First-principles data

MgHg(SeO4)2 in C2/m | DFT-r2SCAN | electron occupation of the 5d subshell per mercury atom: 9.9 | occupied Hg 5d band center relative to the valence band maximum: -4.49 eV | electron occupation of the 4p subshell per selenium atom: 1.4 | occupied Se 4p band center relative to the valence band maximum: -5.53 eV | electron occupation of the 2p subshell per oxygen atom: 5.0 | occupied O 2p band center relative to the valence band maximum: -2.49 eV